Calculated properties

HSE06+D3 run on PtS₂ (space group R3̄m, rhombohedral) finished: unit-cell volume (hexagonal axes, 18 atoms) = 346.8 Å³
hybrid DFT (HSE06) run on monoclinic Cu2SiS3 (space group Cc) finished: unit-cell volume (Z = 4) = 427.8 Å³
DFT (r2SCAN) run on Ba₃O₆RbTa (space group R3̄c, rhombohedral) finished: unit-cell volume (hexagonal axes, Z = 6) = 1181 Å³
DFT (r2SCAN) run on CaO₃Si (space group Imma, orthorhombic) finished: unit-cell volume (Z = 4) = 182.1 Å³
r²SCAN0 run on Al₂₀LaTi₂ (space group Fd3̄m, cubic) finished: unit-cell volume = 3122 Å³, number of formula units Z = 8
HSE06+D3 run on CaI₂ (space group P3̄m1, trigonal) finished: unit-cell volume (Z = 1) = 114.3 Å³
DFT (r2SCAN) run on Ti2RuRh (space group Fm-3m) finished: unit-cell volume (Z = 4) = 232.6 Å³
EAM (force field) run on PdAg2 (space group Immm) finished: unit-cell volume = 96.58 Å³, number of atoms in the cell = 6